Within r²SCAN, CaHf(BO3)2 [R-3] is found to have an isochoric molar heat capacity at 50 K of 22 J/(mol K), an isochoric molar heat capacity at 100 K of 65 J/(mol K), an isochoric molar heat capacity at 200 K of 124 J/(mol K), an isochoric molar heat capacity at 298 K of 160 J/(mol K), an isochoric molar heat capacity at 600 K of 212 J/(mol K) and an isochoric molar heat capacity at 1000 K of 234 J/(mol K).
Within r²SCAN, Nb6MoPt [I4/mmm] is found to have a formation energy relative to the convex hull of 75 meV/atom, a cohesive energy of the solid of 6.45 eV atom⁻¹, an electronic DOS g(E_F) of 0.79 per eV per atom, a bare electronic specific heat coefficient γ of 14.80 mJ/(mol K²), a ρ_calc of 10.18 g/cm^3 and a ΔE_f with SOC of -0.211 eV atom⁻¹.
Within r2SCAN+rVV10, harmonic, at constant volume, Bi2OS2 [P4/nmm] is found to have a harmonic vibrational heat capacity at 298 K calculated with r2SCAN of 114.5 J/(mol K).
Within r²SCAN, KSrAsO4·8H2O [I4_1md] is found to have a vib. entropy (50 K) of 37 J/(mol K), a vib. entropy (100 K) of 124 J/(mol K), a vib. entropy (200 K) of 298 J/(mol K), a vib. entropy (298 K) of 440 J/(mol K), a vib. entropy (600 K) of 769 J/(mol K) and a vib. entropy (1000 K) of 1060 J/(mol K).
Within r²SCAN, AuAl with Ag on 5 of 12 Au sites and Ga on 6 of 12 Al sites (remark: it fails the test of stability) is found to have a (V_compound − V_elements)/V_elements of -1.15 %, a ΔH_f of -0.191 eV/atom and an energy relative to the lowest-energy decomposition products of 0.083 eV/atom.
Ti2Si2O7 [C2/m] was studied in r2SCAN, quasi-harmonic to first order, at constant pressure, with the electrons' part, if any, where its constant-pressure heat capacity C_p at room temperature computed with the r2SCAN functional equals 183 J/(mol K).
YPt2In [P6_3/mmc] was studied in r²SCAN, where its isochoric molar heat capacity at 50 K equals 47.6 J/(mol K), its isochoric molar heat capacity at 100 K equals 79.2 J/(mol K), its isochoric molar heat capacity at 200 K equals 94.0 J/(mol K), its isochoric molar heat capacity at 298 K equals 97.2 J/(mol K), its isochoric molar heat capacity at 600 K equals 99.2 J/(mol K) and its isochoric molar heat capacity at 1000 K equals 99.6 J/(mol K).
Within r²SCAN, Ru3Rh6Pt2 [P-1] is found to have a formation energy relative to the convex hull of 29 meV/atom, a cohesive energy of the solid of 5.72 eV atom⁻¹, an electronic DOS g(E_F) of 1.05 per eV per atom, a bare electronic specific heat coefficient γ of 27.3 mJ/(mol K²), a ρ_calc of 14.21 g/cm^3 and a ΔE_f with SOC of -0.004 eV atom⁻¹.
Within r²SCAN, La13Al2 [P-1] is found to have a formation energy relative to the convex hull of 39 meV/atom, a cohesive energy of the solid of 3.98 eV atom⁻¹, an electronic DOS g(E_F) of 1.11 per eV per atom, a bare electronic specific heat coefficient γ of 39.1 mJ/(mol K²) and a ρ_calc of 5.97 g/cm^3.
Within PBEsol+DMFT, TiRu2Pt [P4/mmm] is found to have an electronic specific-heat coefficient γ of 11.988 mJ/(mol K²).
RhIr [C2/m] was studied in r²SCAN, where its formation energy relative to the convex hull equals 0.0 meV/atom, its cohesive energy of the solid equals 6.31 eV atom⁻¹, its electronic DOS g(E_F) equals 0.94 per eV per atom, its bare electronic specific heat coefficient γ equals 4.42 mJ/(mol K²), its ρ_calc equals 17.57 g/cm^3 and its ΔE_f with SOC equals -0.042 eV atom⁻¹.
Within PBEsol+DMFT, ZrCr2Se8 [P-3m1] (constrained to the ZrMo2Se8 lattice) is found to have an electronic specific-heat coefficient γ of 5.38 mJ/(mol K²).
Within r²SCAN, Pd4Au5 [I4/mmm] is found to have a formation energy relative to the convex hull of 10 meV/atom, a cohesive energy of the solid of 3.82 eV atom⁻¹, an electronic DOS g(E_F) of 0.41 per eV per atom, a bare electronic specific heat coefficient γ of 8.73 mJ/(mol K²), a ρ_calc of 15.96 g/cm^3 and a ΔE_f with SOC of -0.110 eV atom⁻¹.
ordered BaSe0.2S0.8 [Immm] was studied in r2SCAN+rVV10, where its vib. entropy (50 K) equals 11.4 J/(mol K), its vib. entropy (100 K) equals 32.0 J/(mol K), its vib. entropy (200 K) equals 61.6 J/(mol K), its vib. entropy (298 K) equals 80.6 J/(mol K), its vib. entropy (600 K) equals 114.8 J/(mol K) and its vib. entropy (1000 K) equals 140.0 J/(mol K).
Within PET-OMAD-S (machine-learned potential), BaAgP [P6_3/mmc] is found to have a lowest ω_opt(Γ) (< 0 if imaginary) of 68.05 1/cm, a mean linear expansion coefficient α at room temperature of 16.55 10⁻⁶/K, a CTE perpendicular to c at room temperature of 7.517 10⁻⁶/K, a linear expansion coefficient α_∥c at room temperature of 34.61 10⁻⁶/K, a Grüneisen parameter at room temperature of 1.618 and a C_p at room temperature of 73.74 J/(mol K).
Within r2SCAN+rVV10, Ba2CaIr [Immm] is found to have a formation energy relative to the convex hull of 48 meV/atom, a cohesive energy of the solid of 3.76 eV atom⁻¹, an electronic DOS g(E_F) of 0.52 per eV per atom, a bare electronic specific heat coefficient γ of 4.92 mJ/(mol K²), a ρ_calc of 4.99 g/cm^3 and a ΔE_f with SOC of -0.165 eV atom⁻¹.